r2SCAN+rVV10 gives BaBi7Te2 (space group R-3m) a solar absorption efficiency of a flat surface of 15 %, a plasmonic quality factor −ε1/ε2 at 532 nm of 7.36, a reflectance R at λ = 532 nm of 95 %, a visible light transmission (VLT) at 10 nm film thickness of 24 % and a 532 nm reflectivity contrast between light polarizations of 2 points.
r2SCAN+U gives Mg3Ni2F12 (space group R3) a volume per atom of 11.0 Å³/atom.
PBE predicts that ScInN2 (space group P-4m2) (+1% (001) biaxial strain, out-of-plane dimension fixed) has an orientationally averaged effective hole mass (harmonic average) of 1.201 m_0, a ΔE vs. the undeformed cell of 2.481 meV atom⁻¹ and a mean in-plane stress (negative in compression) of 2.735 GPa.
r2SCAN gives Al2As2O7 (space group Cm) (no spin) a ρ of 4.37 g/cm3 and a cohesive energy (E_coh) of 5.01 eV/atom.
r2SCAN predicts that Ca3AgRuO6 (space group C2/c) has a volume per atom of 13.0 Å³/atom.
r2SCAN predicts that Ac2Th2O6Te (space group I4/mmm) has a conduction-band density of states effective mass of 1.13 m_0, a minimum directional electron effective mass of 0.55 m_0, a m*e along the heaviest axis of 19.31 m_0, a CB to CB+1 separation ΔE at the CBM k-point of 0.50 eV, a density of states effective mass of holes mdh of 8.66 m_0 and a minimum eigenvalue of the hole effective-mass tensor of 0.45 m_0.
r2SCAN+rVV10 predicts that Fr2CeI4Br2 (space group Imm2) has a ρ of 5.27 g/cm3 and a decomposition energy (negative if stable) of 6 meV atom⁻¹.
r2SCAN predicts that Pd2Be (space group I4/mmm) has a ρ of 9.92 g/cm3, a cohesive energy (E_coh) of 4.50 eV/atom and a Fermi-level density of states of 0.30 per eV per atom.
r2SCAN gives Li6TlSi (space group P4/mmm) a magnetic moment per atom of 0.00 μ_B/atom.
r2SCAN gives a PtPdSi(1 0 0) slab (space group I-4m2) (film thickness 8.1 Å) a mean density of states in a window of roughly ±0.2 eV centred on EF of 0.402 states/eV per atom.
r2SCAN predicts that GeO2 (space group Pa-3) has a magnetic moment per atom of 0.00 μ_B/atom.
r2SCAN predicts that Hf4Ir7Si6 (space group Im-3m) has a ρ of 14.28 g/cm3, a decomposition energy (negative if stable) of -26 meV atom⁻¹, a cohesive energy (E_coh) of 7.12 eV/atom and a Fermi-level density of states of 0.20 per eV per atom.
VASP (LDA) predicts that −1.5%-strained Si with one Ge atom knocked off its site has a threshold displacement energy of 9.44 eV and a barrier for return to the original site of 1.16 eV.
PET-OMAD-S (machine-learned potential) gives a neutral missing Ge atom in Ge2Sc2Te5 (space group P-3m1) (36-atom supercell, referenced to the pure elements) (remark: doubtful: it includes the strain energy of another functional's geometry) a defect formation enthalpy ΔHf of 0.20 eV.
PBE0 predicts that Na2FBr (space group Pmmn) (under biaxial strain of -2.4% in the (100) plane) has a computed energy gap of 5.50 eV.
PBEsol predicts that TiTaW2 (space group P4/mmm) has a product of resistivity and electron mean free path, averaged over directions of 4.705 10⁻¹⁶ Ω m², a basal-plane ρλ of 4.796 10⁻¹⁶ Ω m², a ρ0 × λ (∥ c) of 4.533 10⁻¹⁶ Ω m², a Poisson's ratio (Hill) of 0.370, a longitudinal acoustic velocity (polycrystalline average) of 4.568 km s⁻¹ and a speed of sound (shear waves, polycrystal) of 2.075 km s⁻¹.
a learned potential, quasi-harmonic to first order, on a structure that the potential relaxed and DFT didn't gives Cu2ZnGa (space group Pnma) a MLIP-predicted CLTE at T = 300 K, averaged over the three axes of 19.6 ×10⁻⁶ K⁻¹, an average Grüneisen parameter at 300 K from a machine-learning potential of 2.19, a thermal pressure coefficient at 300 K from a machine-learning potential of 6.65 MPa/K, a linear thermal expansion coefficient along the a axis at 300 K from a machine-learning potential of 20.5 ×10⁻⁶ K⁻¹ and a coefficient of thermal expansion in the b direction at 300 K calculated with a machine learning interatomic potential of 16.6 ×10⁻⁶ K⁻¹.
r2SCAN gives Ta2WRu (space group Fm-3m) a ρ of 16.56 g/cm3, a decomposition energy (negative if stable) of -17 meV atom⁻¹, a cohesive energy (E_coh) of 7.87 eV/atom and a Fermi-level density of states of 0.25 per eV per atom.
PBE predicts that CsLi5S3 (space group P4/nmm) has a ρ of 2.46 g/cm3, a decomposition energy (negative if stable) of 16 meV atom⁻¹ and a cohesive energy (E_coh) of 3.28 eV/atom.
GFN1-xTB (tight binding) predicts that InAlP2 (space group P-4m2) (+1.6% uniaxial strain along [110]) has a ΔE vs. the undeformed cell of 1.070 meV atom⁻¹ and a tension-positive uniaxial stress of 0.925 GPa.
PBEsol predicts that rock-salt PbSe (space group Fm-3m) (uniaxially strained by +3% along [001]) (remark: without LO-TO splitting) has an ω_max(Γ) of 56 cm^-1. As measured, unstrained PbSe (NaCl type, Fm-3m) has a zone-centre TO phonon of 44 cm⁻¹ (77 K).
r2SCAN+rVV10 predicts that MnSbO4 (space group P-1) has a ρ of 6.14 g/cm3, a decomposition energy (negative if stable) of 20 meV atom⁻¹ and a cohesive energy (E_coh) of 4.77 eV/atom.
r2SCAN predicts that B2 ZrPd (space group Pm-3m) has a volume per atom of 18.6 Å³/atom.
PET-OMat-S (machine-learned potential) gives AgCuAl2 (space group P4/mmm) a lowest zone-centre optic mode frequency (negative when imaginary) of 51.90 cm^-1.
r2SCAN with independent particles and HSE06's gap, where absorption reaches 1 per μm predicts that double perovskite LiSr2ReO6 (space group Fm-3m) (remark: by direct transitions alone, 0.36 eV above the indirect gap) has an absorption onset (α = 1 μm⁻¹) of 3.43 eV.
PBEsol predicts that Ta3Mo (space group Fm-3m) has a mean density of states in a window of roughly ±0.4 eV centred on EF of 1.021 states/eV per atom, a polycrystalline shear modulus in the Voigt-Reuss-Hill approximation of 69.63 GPa, an E_Hill of 189.4 GPa, a highest zone-center phonon frequency of the computed cell of 202.8 cm^-1, a mixing enthalpy (reference states: Mo and Ta, both in space group Im-3m) of -68.61 meV atom⁻¹ and a Poisson's ratio (Hill) of 0.360.
non-SCC DFTB+LJ (tight binding) predicts that a sheet of BN (-2.4% uniaxial strain along the shortest lattice vector) has a lowest zone-centre optic mode frequency (negative when imaginary) of 702.3 cm^-1.
MACE-MPA-0+D3(BJ) (machine-learned potential) gives a sheet of Sb2SSeTe (space group R3m) (2-layer) a cleavage energy of 0.42 J m⁻².
PBEsol gives famatinite-type InGa3P4 (space group I-42m) a lowest zone-centre optic mode frequency (negative when imaginary) of 85.02 cm^-1, a lattice thermal conductivity (κxx + κyy + κzz)/3 at 300 K of 48.12 W/(m K), a basal-plane (⊥ c) lattice thermal conductivity at T = 300 K of 49.66 W/(m K), a κph ∥ c at 300 K of 45.02 W/(m K) and an average lattice thermal conductivity of the isotopically pure crystal at 300 K of 50.29 W/(m K).
r2SCAN gives CaNi2 (space group P6/mmm) a magnetic moment per atom of 0.00 μ_B/atom.
PBEsol+DMFT at 600 K with a fixed double counting, paramagnetic predicts that Mn2Co4SnSb (space group P4/mmm) (double counting: fixed, kelvin: 600) has a computed paramagnetic-phase band gap from dynamical mean-field theory of 0.0 eV, a largest long-lived local moment along one axis in paramagnetic DMFT of 3.6 Bohr magnetons and a maximum DMFT instantaneous local moment √⟨m_z²⟩ of 3.72 Bohr magnetons.
HSE06 gives NaAuTe (space group Cmcm) (remark: without LO-TO splitting) an ω_max(Γ) of 191 cm^-1.